r2SCAN run on amorphous Sc2O3, interstitial Na, mean over sites, Fermi level at the valence band's top, against bcc Na (remark: the same calculation in HSE06 failed its lab check; a learned potential made the glass) finished: formation energy in charge state +1 = -3.17 eV, formation energy in charge state 0 = 0.77 eV
HSE06 run on amorphous La40O60, interstitial N (N_i), mean over sites, Fermi level at the valence band's top, against N2 molecules (remark: this method failed its lab check; a learned potential made the glass) finished: formation energy in charge state +1 = 0.60 eV, formation energy in charge state 0 = 2.71 eV, formation energy in charge state -1 = 5.07 eV, formation energy in charge state -2 = 8.21 eV, formation energy in charge state -3 = 10.63 eV
RPA+ on HSE06's orbitals run on orthorhombic YF3, neutral missing F atom (v_F) (on the site with bonds of Y 2.29, Y 2.30, Y 2.30 Å), q=0, unpaired electrons: 1 (remark: not checked against measurements) finished: formation energy relative to ½ F2(g) = 7.02 eV
r2SCAN run on amorphous HfAl2O5, La on Hf's site, mean over sites, Fermi level at the valence band's top, against double hcp La and hcp Hf (remark: the same calculation in HSE06 failed its lab check; a learned potential made the glass) finished: formation energy in charge state 0 = 2.98 eV, formation energy in charge state -1 = 3.43 eV
r2SCAN run on InGaZnO4 glass, substitutional P impurity at the Ga site, mean over sites, Fermi level at the valence band's top, against black P and α-Ga (remark: the same calculation in HSE06 failed its lab check; a learned potential made the glass; only 1 of 6 sites gave a value) finished: formation energy in charge state +1 = -1.63 eV
r2SCAN run on amorphous Sn33.33O66.67, Al-for-Sn substitution (Al_Sn), mean over sites, Fermi level at the valence band's top, against fcc Al and grey Sn (remark: the same calculation in HSE06 failed its lab check; a learned potential made the glass) finished: formation energy in charge state 0 = -1.76 eV, formation energy in charge state -1 = -1.49 eV
HSE06 run on amorphous Nb2O5, F on O's site, mean over sites, Fermi level at the valence band's top, against F2 molecules and O2 molecules (remark: this method failed its lab check; a learned potential made the glass) finished: formation energy in charge state +1 = -3.99 eV, formation energy in charge state 0 = -0.06 eV
r2SCAN run on amorphous Zr18.18Al18.18O63.64, B-for-Al substitution (B_Al), mean over sites, Fermi level at the valence band's top, against α-rhombohedral B and fcc Al (remark: the same calculation in HSE06 failed its lab check; a learned potential made the glass) finished: formation energy in charge state +1 = 1.91 eV, formation energy in charge state 0 = 2.21 eV, formation energy in charge state -1 = 6.02 eV